Computed values

We ran DFT (PBEsol) on PtNi2Cu3 (space group P-6m2, no. 187) and found that its unit-cell volume is 71.26 Å³ and its number of atoms in the cell is 6.
We ran N12 on ScAuIn5 (space group P4/mmm, no. 123) and found that its conventional cell volume (Z = 1) is 161.7 Å³.
When RuPd2NiGe4 (space group Pm) is calculated with MACE-MPA-0 (machine-learned potential), the volume of the unit cell is 123.7 Å³ and the number of formula units Z is 1.
When TiRhNiCu (space group Pmmm, no. 47) is calculated with HSEsol, the volume of the unit cell is 48.94 Å³, the number of atoms in the cell is 4 and the volume per atom is 12.23 Å³.
When HfV (space group P-6m2, no. 187) is calculated with DFT (PBE), the unit-cell volume (2 atoms) is 37.40 Å³.
When MgGa2Te4 (space group I422, no. 97) is calculated with SevenNet-l3i5 (machine-learned potential), the unit cell volume (Z = 2) is 419.6 Å³.
When Ti2HfCN2 (space group Immm) is calculated with PET-MAD-S 1.6 (machine-learned potential), the conventional cell volume (12 atoms) is 126.3 Å³ and the volume per atom is 10.53 Å³.
When Co2Cu2Al (space group Imm2, no. 44) is calculated with DFT (PBEsol), the volume of the unit cell is 114.3 Å³, the number of formula units Z is 2 and the volume per atom is 11.43 Å³.
When LiCu2Si3P3S3 (space group P31m) is calculated with r2SCAN meta-GGA, the conventional cell volume (Z = 1) is 216.2 Å³.
When HfTaW2C4 (space group C2/m, no. 12) is calculated with r2SCAN meta-GGA, the unit cell volume is 176.8 Å³ and the number of formula units Z is 2.
We ran HSE06 hybrid DFT on CsNa2P (space group Fm-3m, no. 225) and found that its volume of the unit cell (16 atoms) is 434.4 Å³.
When Li2FeSiO4 (space group P21/c, no. 14) is calculated with r2SCAN+U, the unit cell volume is 333.8 Å³ and the number of formula units Z is 4.
We ran r2SCAN meta-GGA on Sr2TiPtO6 (space group P4/mcc, no. 124) and found that its unit-cell volume is 244.7 Å³, its number of formula units Z is 2 and its volume per atom is 12.23 Å³.
We ran r2SCAN meta-GGA on RhMgIn3 (space group Pm-3m) and found that its volume of the unit cell (Z = 1) is 133.8 Å³.
When K3Na3As2 (space group P21/m, no. 11) is calculated with r2SCAN+rVV10, the cell volume is 479.4 Å³ and the number of formula units Z is 2.
When LaPt2Ge2 (space group I4/mmm, no. 139) is calculated with r2SCAN meta-GGA, the unit cell volume is 196.7 Å³ and the number of atoms in the cell is 10.